Calculated properties

Within r²SCAN, HoTbN2 (R-3m) is found to have a hole mass (in the ab plane) of 0.46 m_e and a hole mass (along c) of 0.47 m_e.
Within r2SCAN+rVV10 shifted to the HSE06 gap, Fr2PdBr6 (Fm-3m) is found to have a refractive index at long wavelengths of 2.23, an electronic permittivity of 4.96, a refractive index at 589 nm of 2.94, an onset of direct absorption at 1 per μm of 2.11 eV, a computed onset above band gap of 0.50 eV and an onset of direct absorption at 10 per μm of 2.27 eV.
Within r2SCAN+rVV10, Zn2La2I (R-3m) is found to have an energy above hull of 0.0 meV/atom, a cohesive energy of 3.46 eV/atom, a density of 6.29 g/cm³ and a formation energy with spin-orbit coupling of -0.796 eV/atom.
Within r2SCAN+U, Ni2Fe3SbP6O24 (R3) is found to have a nearest neighbours (P–O) of 1.50 Å, a nearest neighbours (Fe–O) of 1.92 Å, a nearest neighbours (Sb–O) of 1.93 Å and a nearest neighbours (Ni–O) of 2.07 Å.
Within r²SCAN, VPt (P4/mmm) (remark: With all its spins parallel, the crystal lies 43 meV per spin above this order in r2SCAN, which is far less than in the model. So its spins don't follow the model, and none of these values can be relied on) is found to have a mean spins with what they induce (V) of 1.03 μB.
Within r²SCAN, BaZnSe2O6 (P2_1/c) (at T = 300 K) is found to have a cubic forces at classical thermal displacements percent of harmonic of 17, a four phonon percent of heat carrying phonons scattering of 33 and a tunnelling percent of conductivity of 46.
Within r2SCAN+U, CuAs2O6 (C2/m) is found to have a mean Bader basin volume (Cu) of 9.4 Å³, a mean Bader basin volume (As) of 5.8 Å³ and a mean Bader basin volume (O) of 11.4 Å³.
InMn2Th2 (Cmmm) was studied in r²SCAN, where its net moment equals 1.28 μB/atom.
Within r²SCAN, a self-trapped hole in alpha-B (R-3m) (remark: no self-trapped carrier was found) is found to have a trapping energy of 0.00 eV.
Within r²SCAN, Zn2Pt4Pd3 (C2/m) is found to have a states at the Fermi level of 0.79 per eV per atom.
ZnCuPd (I4mm) was studied in PBEsol, where its density of states within about 0.2 eV of the Fermi level equals 0.336 states/eV per atom, its mean Fermi velocity equals 7.325 10⁵ m/s, its shear modulus (Hill average) equals 43.26 GPa, its Young's modulus (Hill average) equals 119.2 GPa, its elastic constant C11 equals 183.0 GPa and its elastic constant C12 equals 150.5 GPa.
MgSc6Sb2 (P-62m) was studied in r²SCAN, where its colour CIELAB (L*) equals 70, its colour CIELAB (a*) equals 3, its colour CIELAB (b*) equals 2 and its colour CIELAB (C*) equals 4.
Within r²SCAN, the 119Sn Mössbauer effect in Sn6Nb6Sc (P6/mmm) is found to have a mean isomer shift against CaSnO3 or SnO2 of 1.80 mm/s.
Within r2SCAN+rVV10, Zn2CaSr2Ge2 (R-3m) is found to have a bulk modulus of 39 GPa.
Within DD-RSH-CAM, the point defect Hg_{Cd} in ordered Hg0.5Cd0.5S (Pna2_1) (remark: further charges may be stable) is found to have a transition level above valence band (+2/0) of 0.12 eV and a transition level below conduction band (+2/0) of 1.57 eV.
GaAgGeO4 (I-4) was studied in PBEsol, where its lowest optical phonon at the zone centre (negative if imaginary) equals 60.52 cm⁻¹, its mean electronic relative permittivity equals 3.837 and its long-wavelength refractive index (mean over directions) equals 1.959.
Within r2SCAN+rVV10, the (10-10) surface of alpha-manganese(II) telluride (P6_3/mmc) (top layer Te, then 2 Mn, from the bulk band edges) is found to have a surface electron affinity of 4.42 eV.
Zn2PdHf3 (P4mm) was studied in r²SCAN, where its states at Fermi level with spin-orbit coupling equals 0.51 per eV per atom.
RhPtW6 (P4/mmm) ([001] axis strained uniaxially by +2%) was studied in MS0, where its density of states within about 0.2 eV of the Fermi level equals 0.852 states/eV per atom.
FeCaSrRaS6 (F-43m) (FM) was studied in PBEsol, where its density of states within about 0.4 eV of the Fermi level equals 0.774 states/eV per atom, its spin polarisation near the Fermi level equals -36.50 % and its largest spin moment on one atom equals 1.955 μB.
Within r2SCAN+rVV10 with HSE06 band edges, yttrium oxyfluoride (0001) [R-3m] on a Bi2Te2Se (0001) [R-3m] substrate is found to have a valence offset (film less substrate) of -2.35 eV.
BiAgEu (P6_3mc) was studied in r²SCAN, where its density of states within about 0.2 eV of the Fermi level equals 0.228 states/eV per atom, its spin polarisation near the Fermi level equals 98.51 % and its largest spin moment on one atom equals 6.951 μB.
CuZrNS (R-3m) (at 300 K) was studied in r²SCAN, where its cubic forces at classical thermal displacements percent of harmonic equals 16, its four phonon percent of heat carrying phonons scattering equals 18 and its tunnelling percent of conductivity equals 7.
Sn2PbSi (P-6m2) (-1% uniaxial strain along [0001]) was studied in r²SCAN, where its lowest optical phonon at the zone centre (negative if imaginary) equals 19.52 cm⁻¹.